r2SCAN+rVV10 with HSE06 band edges run on AgGaSiSe4 (I-4), P on Si's site finished: number of singly occupied orbitals in the +1 charge state = 0.00, number of singly occupied orbitals in the 0 charge state = 1, number of singly occupied orbitals in the -1 charge state = 0.00
revM06 run on α-SnS (Pnma, No. 62) finished: computed band gap = 2.53 eV; vs experimental value: band gap 1.08 eV (orthorhombic, single crystal, 300 K, indirect, optical absorption)
r2SCAN with spin–orbit coupling run on monoclinic Ag3AlS3 (P21/c, No. 14) finished: spin-splitting energy ΔE (VB) = 0.00 meV, valence-band spin-splitting coefficient α = 0.00 eV Å, conduction-band spin splitting = 0.00 meV, conduction-band spin-splitting coefficient α = 0.00 eV Å
HSE06 with spin–orbit coupling run on orthorhombic Rb2PO3F (Pnma, No. 62), mobile electrons finished: Seebeck coefficient (1e+18 cm⁻³ doping, 900 K) = -542 μV K⁻¹, Seebeck coefficient (1e+19 cm⁻³ doping, 900 K) = -346 μV K⁻¹, Seebeck coefficient (1e+20 cm⁻³ doping, 900 K) = -163 μV K⁻¹
HSE06 run on rhombohedral Hf2GaAl3 (R-3m, No. 166) finished: minimum optical phonon frequency ω_min at the Γ point (imaginary modes negative) = 108.8 1/cm
r2SCAN+U run on triclinic K2UCl6 (P-1, No. 2) finished: F_vib(50 K) = 22 meV per atom, F_vib(100 K) = 14 meV per atom, F_vib(200 K) = -14 meV per atom, F_vib(298 K) = -53 meV per atom, F_vib(600 K) = -218 meV per atom, F_vib(1000 K) = -496 meV per atom
GGA-PBEsol run on tetragonal TaNiRhZn (I-4m2, No. 119), constrained to the TaIrRhZn lattice (remark: doubtful: two programs disagree under PBEsol) finished: basal-plane resistivity scaling figure of merit (ρ0λ) = 27.73 10⁻¹⁶ Ω m²
revM11 run on orthorhombic C8O4Se2 (Pnnm, No. 58), external pressure of 1 GPa finished: computed minimum vertical band gap = 7.049 eV
r²SCAN run on monoclinic CaGe(PO4)2 (C2/c, No. 15), T = 600 K finished: cutoff frequency for 50% of the phonon heat transport in 100 nm grains = 93 1/cm, cutoff frequency for 90% of the phonon heat transport in 100 nm grains = 437 1/cm
r²SCAN run on orthorhombic Na2SiAs2 (Ibam, No. 72) finished: DOS effective mass md* of the conduction band = 1.2 mₑ, effective density of states in the conduction band at 300 K = 3.1e+19 per cm³, splitting between the lowest and second-lowest conduction bands = 0.79 eV, hole mass = 1.3 mₑ, m*_DOS,h = 2.4 mₑ, effective density of states in the valence band at 300 K = 9.3e+19 per cm³
r2SCAN+rVV10 run on melt-quenched amorphous HfO2-Al2O3-La2O3-TiO2 (molar ratio 43.4:16.4:15.1:25) (remark: a learned potential made the glass) finished: mean Born charge of Al = 2.92 e, mean Born charge of Hf = 4.87 e, mean Born charge of La = 4.20 e, mean Born charge of O = -2.34 e, mean Born charge of Ti = 4.38 e
r2SCAN+rVV10 run on C13H6CrO5 (P-1) finished: effective electron mass at 10° to the ab-plane normal = 2.5 mₑ, electron effective mass at 15° from the a axis = 9.5 mₑ, electron effective mass at 8° from the b axis = 32 mₑ